DFT results

DFT (r2SCAN) predicts that Y₂Co₃Al₉ in Cmcm has a hull distance of 0.0 meV per atom, an atomisation energy per atom of 4.44 eV atom⁻¹, a N(E_F) of 0.41 per eV per atom, a bare Sommerfeld coefficient of 13.6 mJ/(mol K²) and a ρ of 4.57 g/cm3.
PBEsol+DMFT predicts that the (0001) face of Cr₃Fe in R3̄m (4.8 Å film) has a γ_el of 33.156 mJ/(mol K²).
PBEsol+DMFT predicts that Y₃Co₃In in Cmcm has a γ_el of 27.377 mJ/(mol K²).
DFT (r2SCAN) gives Ni₁₂Al₃Sb in P4/mmm a hull distance of 7 meV per atom, an atomisation energy per atom of 4.66 eV atom⁻¹, a N(E_F) of 0.52 per eV per atom, a bare Sommerfeld coefficient of 19.7 mJ/(mol K²), a ρ of 8.28 g/cm3 and a ΔE_f with SOC of -0.342 eV atom⁻¹.
DFT (r2SCAN) predicts that HfRhIrAl in F-43m has a hull distance of 49 meV per atom, an atomisation energy per atom of 6.69 eV atom⁻¹, a N(E_F) of 0.65 per eV per atom, a bare Sommerfeld coefficient of 6.16 mJ/(mol K²), a ρ of 13.41 g/cm3 and a ΔE_f with SOC of -1.058 eV atom⁻¹.
r²SCAN+rVV10 predicts that amorphous Sb₀.₄S₀.₆ (remark: a learned potential made the glass) has a phonon entropy at room temperature of 4.47 k_B per atom and a ZPE of 32.0 meV per atom.
DFT (r2SCAN) gives La₃Rh₂In₃ in C2/m a hull distance of 0.0 meV per atom, an atomisation energy per atom of 4.53 eV atom⁻¹, a N(E_F) of 0.49 per eV per atom, a bare Sommerfeld coefficient of 9.28 mJ/(mol K²) and a ρ of 7.68 g/cm3.
DFT (r2SCAN) gives Ba₄PuNb₃O₁₂ in Im3̄m a hull distance of 43 meV per atom, an atomisation energy per atom of 6.38 eV atom⁻¹, a N(E_F) of 0.26 per eV per atom, a bare Sommerfeld coefficient of 12.2 mJ/(mol K²), a ρ of 7.08 g/cm3 and a ΔE_f with SOC of -3.141 eV atom⁻¹.
r²SCAN+rVV10 gives AgSn₄Se₅ in I4/m a hull distance of 35 meV per atom, an atomisation energy per atom of 3.45 eV atom⁻¹, a N(E_F) of 0.29 per eV per atom, a bare Sommerfeld coefficient of 6.8 mJ/(mol K²), a ρ of 6.46 g/cm3 and a ΔE_f with SOC of -0.385 eV atom⁻¹.
PBEsol+DMFT gives HfRh2Zn in I4/mmm (on the lattice of TaRh2Zn) a γ_el of 3.824 mJ/(mol K²).
DFT (r2SCAN) predicts that Ba₂AgSbO₆ in I4/m has a heat capacity at constant volume (50 K) of 49 J/(mol K), a heat capacity at constant volume (100 K) of 111 J/(mol K), a heat capacity at constant volume (200 K) of 177 J/(mol K), a heat capacity at constant volume (298 K) of 208 J/(mol K), a heat capacity at constant volume (600 K) of 237 J/(mol K) and a heat capacity at constant volume (1000 K) of 245 J/(mol K).
DFT (r2SCAN) gives Y6AgSe5 in C2/m a hull distance of 0.0 meV per atom, an atomisation energy per atom of 5.09 eV atom⁻¹, a N(E_F) of 0.39 per eV per atom, a bare Sommerfeld coefficient of 10.9 mJ/(mol K²) and a ρ of 5.88 g/cm3.
DFT (r2SCAN) predicts that cubic Zn₂Ti₃O₈ has a heat capacity at constant volume (50 K) of 29 J/(mol K), a heat capacity at constant volume (100 K) of 90 J/(mol K), a heat capacity at constant volume (200 K) of 187 J/(mol K), a heat capacity at constant volume (298 K) of 242 J/(mol K), a heat capacity at constant volume (600 K) of 299 J/(mol K) and a heat capacity at constant volume (1000 K) of 315 J/(mol K).
DFT (r2SCAN) predicts that Sr2Pt4ZnGa3 in P-4m2 has a hull distance of 0.0 meV per atom, an atomisation energy per atom of 4.53 eV atom⁻¹, a N(E_F) of 0.48 per eV per atom, a bare Sommerfeld coefficient of 11.2 mJ/(mol K²), a ρ of 10.38 g/cm3 and a ΔE_f with SOC of -0.874 eV atom⁻¹.
DFT (r2SCAN) predicts that K2NiF4-type Cs₂AgF₄ in I4/mmm has a hull distance of 12 meV per atom, an atomisation energy per atom of 3.42 eV atom⁻¹, a N(E_F) of 0.12 per eV per atom, a bare Sommerfeld coefficient of 1.89 mJ/(mol K²) and a ρ of 5.11 g/cm3.
r²SCAN, harmonic, at constant volume predicts that Ca₂TaNbO₄F₂ in Pma2 has a harmonic heat capacity C_V at 298 K (r2SCAN) of 197 J/(mol K).
DFT (r2SCAN) predicts that WCrIr6 in P-6m2 has a hull distance of 18 meV per atom, an atomisation energy per atom of 7.06 eV atom⁻¹, a N(E_F) of 0.61 per eV per atom, a bare Sommerfeld coefficient of 11.44 mJ/(mol K²), a ρ of 20.4 g/cm3 and a ΔE_f with SOC of -0.285 eV atom⁻¹.
r²SCAN, quasi-harmonic to first order, at constant pressure, with the electrons' part, if any predicts that Zn4B6O13 in I-43m has a r2SCAN isobaric heat capacity at room temperature of 322 J/(mol K).
PBEsol+DMFT gives Zr₃Ni₂Si₃Ge in Cm a γ_el of 7.470 mJ/(mol K²).
PBEsol+DMFT gives a film with its surfaces parallel to the (100) planes of Lu₂Ni₂In (about 7 Å thick, with Sc for the outermost Lu) a γ_el of 5.950 mJ/(mol K²).
PET-OMAD-S (machine-learned potential) gives LiScPd₂ in P4/mmm an average linear thermal expansion coefficient at room temperature of 13.79 10⁻⁶/K, a mode-averaged Grüneisen parameter at room temperature of 1.710, a C_P(T = 300 K) of 92.72 J/(mol K) and an absolute entropy at 298.15 K of 126.72 J/(mol K).
DFT (r2SCAN) predicts that IrCu in P4/nmm has a softest optical mode frequency at q = 0 (negative if unstable) of 114.3 cm⁻¹, an average linear thermal expansion coefficient at room temperature of 8.899 10⁻⁶/K, a mode-averaged Grüneisen parameter at room temperature of 1.994, a C_P(T = 300 K) of 49.06 J/(mol K) and an absolute entropy at 298.15 K of 67.92 J/(mol K).
r²SCAN+rVV10 gives RbBaPS₄ in Pnma a heat capacity at constant volume (50 K) of 62.3 J/(mol K), a heat capacity at constant volume (100 K) of 103.6 J/(mol K), a heat capacity at constant volume (200 K) of 139.3 J/(mol K), a heat capacity at constant volume (298 K) of 154.7 J/(mol K), a heat capacity at constant volume (600 K) of 168.7 J/(mol K) and a heat capacity at constant volume (1000 K) of 172.2 J/(mol K).
DFT (r2SCAN) gives TiRh₄Al₅ in P4/mmm a hull distance of 26 meV per atom, an atomisation energy per atom of 5.45 eV atom⁻¹, a N(E_F) of 0.25 per eV per atom, a bare Sommerfeld coefficient of 5.8 mJ/(mol K²) and a ρ of 7.15 g/cm3.